With GGA-PBEsol, we obtain for NpP in P-6m2 (remark: another spin order may be lower) a net magnetic moment of 3.87 μB per formula unit.
With HSE, we obtain for ZrNbO3N in Pca21 a net magnetic moment of 0.00 μB per formula unit.
With PBE+D3(BJ), we obtain for CuScAsCl in #160 (remark: another spin order may be lower) a net magnetic moment of 0.54 μB per formula unit.
With r2SCAN+rVV10, we obtain for Zn3SnGeTe5 in #160 a net magnetic moment of 0.00 μB per formula unit.